At the r2SCAN level, CoAl₆Ge₂ in P6̄2m shows a colour CIELAB (L*) of 83, a colour CIELAB (a*) of 0.00, a colour CIELAB (b*) of -1 and a colour CIELAB (C*) of 1. At the r2SCAN level, TiCrB4 in P6/mmm shows a colour CIELAB (L*) of 77, a colour CIELAB (a*) of 2, a colour CIELAB (b*) of 3 and a colour CIELAB (C*) of 3. According to r2SCAN, CeSi₂ (cerium disilicide) in I4₁/amd has a colour CIELAB (L*) of 78, a colour CIELAB (a*) of 3, a colour CIELAB (b*) of -1 and a colour CIELAB (C*) of 3. At the r2SCAN level, MoNi2Pt in Pnma shows a colour CIELAB (L*) of 85, a colour CIELAB (a*) of 0.00, a colour CIELAB (b*) of 0.00 and a colour CIELAB (C*) of 0.00. According to r2SCAN, Y2CuZn3Ga4 in P-4m2 has a colour CIELAB (L*) of 80, a colour CIELAB (a*) of -1, a colour CIELAB (b*) of 2 and a colour CIELAB (C*) of 2. According to r2SCAN, MgGa₃ in I4/mmm has a colour CIELAB (L*) of 95, a colour CIELAB (a*) of 0.00, a colour CIELAB (b*) of 0.00 and a colour CIELAB (C*) of 0.00. According to r2SCAN, Y₂Pd₅Ga₄ in Fmmm has a colour CIELAB (L*) of 76, a colour CIELAB (a*) of 3, a colour CIELAB (b*) of 13 and a colour CIELAB (C*) of 13. At the r2SCAN level, Nb₃B₄ in Immm shows a colour CIELAB (L*) of 76, a colour CIELAB (a*) of -1, a colour CIELAB (b*) of 1 and a colour CIELAB (C*) of 1. At the r2SCAN level, CaYRu₂Si₂ in P4mm shows a colour CIELAB (L*) of 74, a colour CIELAB (a*) of 0.00, a colour CIELAB (b*) of 11 and a colour CIELAB (C*) of 11. At the r2SCAN+rVV10 level, Sr₂La₄Sb₃O₂ in I4/mmm shows a colour CIELAB (L*) of 59, a colour CIELAB (a*) of -3, a colour CIELAB (b*) of -12 and a colour CIELAB (C*) of 12. At the r2SCAN+rVV10 level, Sn3Sb in P4/mmm shows a colour CIELAB (L*) of 96, a colour CIELAB (a*) of 0.00, a colour CIELAB (b*) of 0.00 and a colour CIELAB (C*) of 0.00. At the r2SCAN level, Cu2BS3 in Cc shows a colour CIELAB (L*) of 40, a colour CIELAB (a*) of -6, a colour CIELAB (b*) of -9 and a colour CIELAB (C*) of 11. According to r2SCAN, Ca₂Pt₃ZnAl₄ in P4̄m2 has a colour CIELAB (L*) of 88, a colour CIELAB (a*) of -2, a colour CIELAB (b*) of 7 and a colour CIELAB (C*) of 7. At the r2SCAN level, ZrFe in Pm3̄m shows a colour CIELAB (L*) of 79, a colour CIELAB (a*) of 0.00, a colour CIELAB (b*) of 3 and a colour CIELAB (C*) of 3. At the r2SCAN level, MnNiRhGa in F4̄3m shows a colour CIELAB (L*) of 75, a colour CIELAB (a*) of 3, a colour CIELAB (b*) of 4 and a colour CIELAB (C*) of 5. At the r2SCAN level, Pd2AuZn9 in P4/mmm shows a colour CIELAB (L*) of 87, a colour CIELAB (a*) of 0.00, a colour CIELAB (b*) of 3 and a colour CIELAB (C*) of 3.